Fe$_2$O(SO$_4$)$_2$ (#12) by r²SCAN+U => electron effective mass 39.00 m₀
Ba$_8$Ag$_2$Sn (#1) by r2SCAN => energy above the hull (EAH) 64 meV/atom, cohesive energy of the solid 2.54 eV per atom, ρ$_{calc}$ 4.57 g cm⁻³, ΔH$_f$ (incl. SOC) -0.243 eV per atom
Y$_2$MgMoO$_6$ (#59) by r2SCAN => average volume per atom 13 Å3/atom
FeGa2Se4 (I-4) by r2SCAN => normalized first moment of the occupied Se 4p projected density of states about the VBM -3.16 eV
Ca$_3$AgIn$_2$ (#65) by r2SCAN => DOS at the Fermi level 0.52 per eV per atom
Ti2Rh6B (Fm-3m) by r2SCAN => electric field gradient (EFG) V$_{zz}$ at titanium nuclei 0.00 ×10²¹ V/m², electric field gradient (EFG) V$_{zz}$ at rhodium nuclei -3.06 ×10²¹ V/m², electric field gradient asymmetry η at the rhodium nucleus 0.00, electric field gradient (EFG) V$_{zz}$ at boron nuclei 0.00 ×10²¹ V/m²
Cu2AsBr5 (P1) by r²SCAN+rVV10 shifted to the HSE06 gap => calculated offset of the absorption onset above the band gap 0.24 eV, E$_{onset}$ (direct absorption, α = 10/μm) 2.05 eV, photovoltaic efficiency limit of a 0.5 μm film from direct optical transitions 19.3 %
AgI (F-43m) by PBEsol => static ε$_r$ 7; vs experiment: static permittivity 10 (sphalerite)
Zr$_4$Ir (#87), compare: mixture by RPBE against the same mixture relaxed again => RPBE reaction energy for formation from the competing phases 43 meV/atom
P-62m Pd2Ge(10-10) on P63mc CdS(11-20) by r²SCAN+rVV10 with HSE06 band edges (remark: this method failed a lab check: a barrier's change between two metals on one substrate) => Schottky barrier to the conduction band 0.12 eV, Schottky barrier to the valence band 2.07 eV
švenekite (monocalcium arsenate) by r2SCAN => electron effective mass 0.52 m₀
Ga$_3$Bi$_2$ (#167) by r²SCAN+rVV10 => 4s orbital population per Ga atom (occupied states) 1.4, occupied Ga 4s band center relative to the Fermi level -5.43 eV, 4p orbital population per Ga atom (occupied states) 1.7, 6s orbital population per Bi atom (occupied states) 1.7, occupied Bi 6s band center relative to the Fermi level -10.94 eV, 6p orbital population per Bi atom (occupied states) 3.0
FrTbCdSe3 (Cmcm) by r²SCAN+rVV10 => electron m* (∥ c) 0.26 m₀, electron effective mass along a 0.26 m₀, electron effective mass along the b axis 0.31 m₀
KMo$_3$S$_3$ (#176) by r²SCAN+SOC (remark: The undoped crystal's own electrons and holes change the coefficient by 10 μV/K or more up to 10²⁰ per cm³ at 300 K, up to 10²⁰ at 600 K and up to 10²⁰ at 900 K, and the second set's often at heavier doping and lower temperature too. Those values, of which some even have their sign reversed, hang on the overlap, and on giving electrons and holes the same relaxation time. r2SCAN can close a real gap. HSE06 gives these bands no gap) => Seebeck coefficient S (undoped, DOS scattering, 600 K) -5 uV/K, Seebeck coefficient S (undoped, DOS scattering, 900 K) -2 uV/K
Zr$_3$Ir$_2$In$_3$ (#189) by r2SCAN => electric field gradient (EFG) V$_{zz}$ at zirconium nuclei 10.6 ×10²¹ V/m², electric field gradient asymmetry η at the zirconium nucleus 0.27, Zr quadrupolar coupling magnitude 45.3 MHz, highest-frequency Zr NQR line 13.4 MHz, electric field gradient (EFG) V$_{zz}$ at indium nuclei -9.51 ×10²¹ V/m², electric field gradient asymmetry η at the indium nucleus 0.47
Nb$_4$GaC$_3$ (#194) by r²SCAN+DMFT at 600 K with a fixed double counting => magnetic-ion PDOS normalized to the total DOS at the poorer DMFT gap edge (0 when the gap is absent or determined by a wide band) 0.00 %
C8H8Cl2CuN4O8 (C2/c) by r²SCAN+rVV10 => rigidity modulus 14.6 GPa, Young's modulus of elasticity 37.7 GPa, Poisson's ratio 0.29, ρ$_{calc}$ 2.20 g cm⁻³, bulk modulus 23.5 GPa, universal anisotropic index 2.8
SrSi2O5 (Cmce), electrons by r²SCAN+SOC => Seebeck coefficient S at T = 900 K and doping concentration 1e+18 cm⁻³ -536 uV/K, Seebeck coefficient S at T = 900 K and doping concentration 1e+19 cm⁻³ -339 uV/K, Seebeck coefficient S at T = 900 K and doping concentration 1e+20 cm⁻³ -156 uV/K
LiCa$_2$ScTe$_4$ (#10) by HSE06 => calculated E$_g$^dir 1.17 eV, calculated band gap including spin-orbit coupling 0.87 eV, calculated smallest direct gap including spin–orbit coupling (SOC) 0.87 eV
columbite-type MgV2O6 (Pbcn), interstitial H by r²SCAN with HSE06 band edges => (0/+) CTL above the VBM 2.62 eV, (0/+) CTL below the CBM 0.95 eV
Eu3BiHf4O14 (R-3m) by r2SCAN => average volume per atom 14 Å3/atom
NiRhZn$_2$ (#123) by r2SCAN => bare Drude plasma energy 5.31 eV, minimum principal-axis bare plasma energy ħω_p,min 5.20 eV, lowest plasmon frequency 13.49 eV, plasmonic quality factor −ε$_1$/ε$_2$ at 633 nm 0.21, fraction of incident sunlight absorbed by an opaque specimen 39 %, visible light transmittance of a 10 nm film 25 %
dipotassium fluorophosphate (100) (#62), top layer K, then F by r2SCAN => surface energy γ 0.4 J m-2
Ba2ScTaSe6 (Fm-3m) by r2SCAN => bandgap (r2SCAN, SOC not included) 0.15 eV